## tetragonal Bi3O4Br (P4/mmm, #123)
GGA-PBEsol results
unit cell volume: 142.2 Å³
number of formula units Z: 1
volume per atom: 17.77 Å³

## hexagonal Y2S (P63mc, #186)
SevenNet-l3i5 (machine-learned potential) results
unit cell volume: 151.8 Å³
number of atoms in the cell: 6
volume per atom: 25.29 Å³